{"compound": "SiSeF8", "space_group": "P-421m", "method": "r²SCAN+rVV10", "volume [Å³ per atom]": 16}
{"compound": "monoclinic yttrium rhodium silicide Y2RhSi2", "space_group": "No. 12", "method": "HSE06", "remark": "doubtful: it includes the strain energy of another functional's geometry", "formation energy [eV per atom]": -1.1}
{"compound": "NaRuO3", "space_group": "Cmcm", "method": "r2SCAN", "density [g/cm³]": 5.20, "energy above competing phases [meV/atom]": 37, "cohesive energy [eV/atom]": 4.55}
{"compound": "orthorhombic intermetallic Ba3Ag2Al9", "space_group": "No. 71", "method": "r2SCAN", "nearest neighbours (Ag–Al) [Å]": 2.72, "nearest neighbours (Al–Al) [Å]": 2.76, "nearest neighbours (Ba–Al) [Å]": 3.36}
{"compound": "orthorhombic intermetallic YPt2Au3", "space_group": "No. 44", "method": "r2SCAN", "volume [Å³ per atom]": 19}
{"compound": "1T-ZrS2", "space_group": "P-3m1", "system": "holes", "method": "HSE06 with spin–orbit coupling", "Seebeck coefficient at 900 K (doping 1e+18 per cm³) [μV/K]": 690, "Seebeck coefficient at 900 K (doping 1e+19 per cm³) [μV/K]": 492, "Seebeck coefficient at 900 K (doping 1e+20 per cm³) [μV/K]": 296, "Seebeck coefficient at 900 K (doping 1e+21 per cm³) [μV/K]": 130}
{"compound": "Ba2GeS4", "space_group": "Pnma", "system": "Sb on Ge's site, in the growth that favours it most", "method": "r²SCAN+rVV10 with HSE06 band edges", "remark": "The perfect crystal gains by a distortion that a defect or a carrier set off in another calculation, so it is probably unstable at 0 K, and these numbers are for the undistorted form", "formation energy with Fermi level at valence band top (charge +1) [eV]": -0.38, "formation energy with Fermi level at valence band top (charge 0) [eV]": 1.60, "formation energy with Fermi level at valence band top (charge -1) [eV]": 2.79}
{"compound": "monoclinic AgAlSi2O6", "space_group": "No. 15", "method": "r2SCAN", "electron Frohlich coupling": 2.83, "electron polaron binding [meV]": 164, "electron polaron mass [m_e]": 1.1, "hole Frohlich coupling": 6.27, "mean longitudinal polar phonon [meV]": 56}
{"compound": "tetragonal barium copper oxide BaCu2O2", "space_group": "No. 141", "method": "r²SCANh", "net magnetic moment [μB per atom]": 0.0}
{"compound": "SrBiPaO2", "space_group": "I4mm", "method": "r2SCAN", "electrons per atom (filled shells, Bi 6s)": 1.7, "band centre from the valence band top (filled shells, Bi 6s) [eV]": -10.64, "electrons per atom (filled shells, Bi 6p)": 3.9, "band centre from the valence band top (filled shells, Bi 6p) [eV]": -2.00, "electrons per atom (filled shells, Pa 6d)": 1.9, "band centre from the valence band top (filled shells, Pa 6d) [eV]": -5.07}
{"compound": "monoclinic sodium mercury palladium fluoride Na2HgPdF8", "space_group": "No. 10", "method": "r2SCAN", "mean Bader basin volume (Na) [Å³]": 8.3, "mean Bader basin volume (Hg) [Å³]": 21.1, "mean Bader basin volume (Pd) [Å³]": 10.3, "mean Bader basin volume (F) [Å³]": 15.7}
{"compound": "cubic intermetallic LiYPtPb", "space_group": "No. 216", "system": "on the lattice of LiYPtSn", "method": "B3LYP", "computed band gap [eV]": 1.4}
{"compound": "tetragonal intermetallic Mg5Ga4Sn", "space_group": "No. 123", "method": "r2SCAN", "shear modulus [GPa]": 18.4, "Young's modulus [GPa]": 49.5, "Poisson ratio": 0.34, "density [g/cm³]": 4.41, "hydrostatic bulk modulus [GPa]": 52.7, "universal anisotropy index": 0.18}
{"compound": "tetragonal ordered BeTe0.5Se0.5", "space_group": "No. 115", "system": "electrons as charge carriers", "method": "r²SCAN with spin–orbit coupling", "highest power factor over relaxation time (300 K) [×10¹⁰ W/(m K² s)]": 4.9, "highest power factor over relaxation time (600 K) [×10¹⁰ W/(m K² s)]": 18, "highest power factor over relaxation time (900 K) [×10¹⁰ W/(m K² s)]": 38}
{"compound": "hexagonal zirconium copper antimonide Zr6CuSb2", "space_group": "No. 189", "method": "r2SCAN", "bulk modulus [GPa]": 119}
{"compound": "monoclinic lead selenide (PbSe)", "space_group": "No. 8", "method": "r²SCAN+rVV10", "mean Bader charge (Pb) [e]": 0.88, "mean Bader charge (Se) [e]": -0.88}
{"compound": "orthorhombic lead cadmium tin telluride Pb2CdSnTe4", "space_group": "No. 66", "system": "-1.6% uniaxial strain along [100]", "method": "PBEsol", "volume [Å³ per atom]": 31}
{"compound": "monoclinic LiPaICl4", "space_group": "No. 12", "method": "HSE06", "computed least direct gap [eV]": 3.01}
{"compound": "TmVO4", "space_group": "I41/amd", "method": "r2SCAN", "hole mass (in the ab plane) [m_e]": 3.4, "hole mass (along c) [m_e]": 6.7}
{"compound": "monoclinic BaAuSi2P3", "space_group": "No. 11", "method": "AM05", "mean electron effective mass [electron masses]": 0.42}
{"compound": "monoclinic Y6AsTe5", "space_group": "No. 12", "method": "r²SCAN+rVV10", "shear modulus [GPa]": 32.6, "Young's modulus [GPa]": 84.0, "Poisson ratio": 0.29, "density [g/cm³]": 6.09, "hydrostatic bulk modulus [GPa]": 66.1, "universal anisotropy index": 2.1}
{"compound": "monoclinic sodium erbium chloride NaErCl4", "space_group": "No. 13", "system": "at 300 K", "method": "r²SCAN+rVV10", "cubic forces at classical thermal displacements percent of harmonic": 26, "four phonon percent of heat carrying phonons scattering": 18, "tunnelling percent of conductivity": 19}
{"compound": "orthorhombic zirconium zinc oxide Zr4Zn2O(041) surface", "space_group": "No. 55", "method": "r2SCAN", "work function [eV]": 3.3}
{"compound": "tetragonal intermetallic Ba4Mg3Ga", "space_group": "No. 123", "method": "r2SCAN", "mean Bader charge (Ba) [e]": 0.95, "mean Bader charge (Mg) [e]": -0.82, "mean Bader charge (Ga) [e]": -1.34}